Calculated properties

mTASK run on monoclinic CrCu₅ (C2/m, #12) finished: net magnetisation = 0.01 μB per formula unit
PBE run on K2NaBiO4 (P2/c) finished: total magnetic moment per formula unit = 0.00 μB
r2SCAN+rVV10 run on orthorhombic Sr₂SnTe₃ (Pmn2₁, #31) finished: net moment per formula unit = 0.00 μB
r2SCAN+U run on rhombohedral TiVF₆ (R3̄, #148) finished: total magnetic moment per formula unit = 3.00 μB
r2SCAN+rVV10 run on monoclinic CsBiHg₂Br₆ (Pc, #7) finished: total magnetic moment per formula unit = 0.00 μB
PBE run on tetragonal Na₂SbBr₄ (I4/mmm, #139) finished: total magnetic moment = 0.00 μB per formula unit
r²SCAN run on monoclinic BaNbF₆ (C2/m, #12) finished: magnetic moment = 1.00 μB per formula unit
PBEsol run on NdGa (Cmcm) (remark: other calculations of this phase find no net moment) finished: total magnetic moment per formula unit = 3.74 μB
r²SCAN run on triclinic Cs₃V₂O₅F₄ (P1, #1) finished: net moment = 0.00 μB/formula unit
HSE06 run on monoclinic NiB₂O₄ (C2/c, #15) finished: total magnetic moment per formula unit = 0.00 μB
r²SCAN run on monoclinic MnRuSb₆ (C2/m, #12) (remark: the magnetic order is undecided) finished: total magnetic moment per formula unit = 3.03 μB
r²SCAN run on rhombohedral BaTa₂V₂O₁₁ (R3̄m, #166) finished: total spin moment per formula unit = 0.00 μB
r²SCAN run on Ti6Al2O (Fm-3m) finished: total magnetic moment = 0.00 μB per formula unit
r²SCAN run on BaZrTeO6 (P312) finished: total spin moment = 0.00 μB per formula unit
r²SCAN run on FeV15Si8O56 (R3) (remark: the magnetic order is undecided) finished: net magnetic moment = 3.00 μB/formula unit
r2SCAN+rVV10 run on rhombohedral VAg₂As₂ (R3̄m, #166) finished: total spin moment = 0.00 μB per formula unit
r2SCAN+rVV10 run on orthorhombic HfTi₂TaO₈ (Imm2, #44) (remark: another spin order may be lower) finished: magnetic moment = 1.00 μB/formula unit
HSE06 run on orthorhombic Ge₇Se (Cmcm, #63) finished: net moment per formula unit = 0.00 μB
PBEsol run on trigonal CrPtGa (P3m1, #156) (remark: doubtful; another spin order may be lower) finished: net moment per formula unit = 0.67 μB
r²SCAN run on trigonal Cs₅ScTh(AsO₄)₄ (P3m1, #156) finished: net magnetisation = 0.00 μB per formula unit
r²SCAN run on monoclinic CaZn₃O₄ (Cm, #8) finished: total magnetic moment = 0.00 μB/formula unit
PBE run on orthorhombic CrCoB₂ (Pmmn, #59) finished: total spin moment = 0.00 μB/formula unit
r²SCAN run on Rb2GeF6 (Immm) finished: total spin moment per formula unit = 0.00 μB
r²SCAN run on tetragonal Fe₂PtNi₉ (P4/mmm, #123) (remark: another spin order may be lower) finished: magnetic moment per formula unit = 12.94 μB